crystal; symmetry; case; method; mean phonon Γ/ω at 300 K (r2SCAN+U BTE) [%]
Mg₁₅NiO₁₆; R3̄m; temperature: 300; Boltzmann equation in r²SCAN+U; 0.76